When LaMgB$_{5}$O$_{10}$ in No. 14 is calculated with DFT (r2SCAN), the mean polar LO phonon energy is 75 meV. When La$_{2}$Ti$_{2}$SiO$_{9}$ in No. 12 is calculated with DFT (r2SCAN), the mean polar LO phonon energy is 65 meV. We ran DFT (r2SCAN) on BiAlPt2Hf2 in I-42d and found that its mean polar LO phonon energy is 22 meV. We ran DFT (r2SCAN) on BaLa$_{2}$In$_{2}$S$_{7}$ in No. 55 and found that its mean polar LO phonon energy is 27 meV. We ran r2SCAN+rVV10 and r2SCAN on SrLa$_{2}$Te$_{4}$ in No. 122 and found that its mean polar LO phonon energy is 19 meV. We ran DFT (r2SCAN) on Tm2S3 in Ia-3 and found that its mean polar LO phonon energy is 38 meV. When LaCuMgSe$_{3}$ in No. 11 is calculated with DFT (r2SCAN), the mean polar LO phonon energy is 27 meV. When Y$_{2}$O$_{2}$(CO$_{3}$) in No. 63 is calculated with DFT (r2SCAN), the mean polar LO phonon energy is 65 meV. We ran DFT (r2SCAN) on ErScS$_{3}$ in No. 62 and found that its mean polar LO phonon energy is 40 meV. When CsNbO3 in P21/c is calculated with DFT (r2SCAN), the mean polar LO phonon energy is 44 meV. When Ca$_{5}$As$_{3}$F in No. 140 is calculated with DFT (r2SCAN), the mean polar LO phonon energy is 25 meV. When LaAgNb2O7 in I-4m2 is calculated with DFT (r2SCAN), the mean polar LO phonon energy is 61 meV. We ran DFT (r2SCAN) on BiGaO$_{3}$ in No. 26 and found that its mean polar LO phonon energy is 51 meV. When RbLaF4 in Pnma is calculated with DFT (r2SCAN), the mean polar LO phonon energy is 45 meV. When HoBi$_{2}$O$_{4}$Cl in No. 123 is calculated with DFT (r2SCAN), the mean polar LO phonon energy is 48 meV.